Computed values

Calculations on the point defect v_S in Ag1 Ga1 S5 Zn3 (P1) (site 1a at 0.1 0.13 0.4) with HSE06 (remark: further charges may be stable) yield a transition level above valence band (+2/0) of 1.07 eV, a transition level below conduction band (+2/0) of 1.79 eV, a transition level above valence band (0/-2) of 2.64 eV and a transition level below conduction band (0/-2) of 0.22 eV.
Calculations on C7H3NO4Zn (Pna21) with r²SCAN+rVV10 yield a nearest neighbours (C–H) of 1.08 Å, a nearest neighbours (C–O) of 1.25 Å, a nearest neighbours (C–N) of 1.34 Å, a nearest neighbours (C–C) of 1.38 Å and a nearest neighbours (Zn–O) of 1.98 Å.
Calculations on Te3 Tl2 (C2/c) with r²SCAN + spin-orbit coupling (remark: The undoped crystal's own electrons and holes change the coefficient by 10 μV/K or more up to 10¹⁸ per cm³ at 600 K and up to 10¹⁹ at 900 K, and the second set's often at heavier doping and lower temperature too. Those values, of which some even have their sign reversed, hang on the gap, and on giving electrons and holes the same relaxation time. r2SCAN usually makes a gap too narrow. HSE06 gives these bands a gap of 0.68 eV) yield a undoped conductivity over relaxation time (best conducting, 300 K) of 0.00016 ×10¹⁸ per Ω m s, a undoped conductivity over relaxation time (best conducting, 600 K) of 0.080 ×10¹⁸ per Ω m s, a undoped conductivity over relaxation time (best conducting, 900 K) of 0.85 ×10¹⁸ per Ω m s, a undoped conductivity over relaxation time (second, 300 K) of 8.6e-05 ×10¹⁸ per Ω m s, a undoped conductivity over relaxation time (second, 600 K) of 0.041 ×10¹⁸ per Ω m s and a undoped conductivity over relaxation time (second, 900 K) of 0.46 ×10¹⁸ per Ω m s.
With r²SCAN+rVV10, we obtain for Au1 Cl3 I2 Rb6 (C2/m) a field gradient Vzz (I) of 3.41 ×10²¹ V/m², a field gradient's asymmetry (I) of 0.44, a quadrupole coupling size (I) of 56.7 MHz and a highest NQR line (I) of 16.4 MHz.
Calculations on a-Ge–Si–Te–Se (25 at.% Ge, 27 at.% Si, 18 at.% Te and 30 at.% Se) with r²SCAN with HSE06's shift (remark: a learned potential made the glass; this method failed a lab check: Tauc gap, between like materials) yield a calculated Tauc gap of 1.08 eV.
Calculations on B2 N4 Sc1 Y1 (Pmm2) with SOGGA yield a lowest optical phonon at the zone centre (negative if imaginary) of -176.8 cm⁻¹.
Calculations on Cu2 Sb2 Th1 (P-3m1) (on the lattice of Na2ThSb2) with PET-OMat-S (machine-learned potential) yield a lowest optical phonon at the zone centre (negative if imaginary) of 87.89 cm⁻¹.
Calculations on the Ga2 Te3(010) surface (Cc) with r2SCAN yield a surface energy of 0.31 J/m².
With r2SCAN, we obtain for Ga1 Ni2 Sb1 Ti2 (I-42d) a mean phonon frequency (Ti) of 234 cm-1, a mean phonon frequency (Ni) of 216 cm-1, a mean phonon frequency (Ga) of 176 cm-1 and a mean phonon frequency (Sb) of 161 cm-1.
With r²SCAN+rVV10, we obtain for SrYCuTe3 (Cmcm) an energy above hull of 0.0 meV/atom, a cohesive energy of 4.41 eV/atom, a density of 5.87 g/cm³ and a formation energy with spin-orbit coupling of -1.409 eV/atom.
Calculations on FeCo2Si2 (Pmma) with PBEsol+DMFT yield a largest lasting moment of a d shell in the paramagnet of 1.688 μB and a largest instantaneous moment of a d shell of 2.213 μB.
Calculations on Au3 Bi1 Sr4 (I4/mmm) with r2SCAN yield a resistivity times mean free path along worst axis of 25.8 ×10⁻¹⁶ Ω m².
With r²SCAN with HSE06 band edges, we obtain for ReB2 deposited on Si(110) (remark: this method failed its lab check) an electron barrier of 0.50 eV and a hole barrier of 0.61 eV.
With r2SCAN, we obtain for Al1 Ga1 O3 (Pna21) (at 300 K) a lattice thermal conductivity of 2.9 W/(m K), an isotopically pure lattice thermal conductivity of 2.9 W/(m K), a lattice thermal conductivity in 100 nm grains of 2.5 W/(m K), a lattice thermal diffusivity of 0.96 mm²/s, an isochoric heat capacity of 3.00 MJ/(m³ K) and a heat capacity weighted anharmonic linewidth percent of frequency of 2.8.
With HISS, we obtain for a (100) film of Hf2 Sc1 Zn9 (about 8 Å thick (on the ordered crystal's own axes)) a density of states within about 0.2 eV of the Fermi level of 0.416 states/eV per atom.
Calculations on Ca2 Nb1 O6 Y1 (Pc) with r2SCAN yield a mean electron effective mass of 3.60 electron masses.